Computed values

Mg$_{2}$SeTe in P3m1, No. 156 | PET-MAD-S 1.6 (machine-learned potential) | cell volume per atom 29.9 Å3/atom
Ca$_{3}$Ga$_{4}$Ru$_{4}$ in I$\bar{4}$3m, No. 217 | r²SCAN | cell volume per atom 20.1 Å3/atom
W3Sn in Pm-3n | PET-OMat-S (machine-learned potential) | cell volume per atom 17.1 Å3/atom
Al$_{4}$NiRh$_{2}$ in R$\bar{3}$m, No. 166 | PET-OMat-S (machine-learned potential) | cell volume per atom 14.4 Å3/atom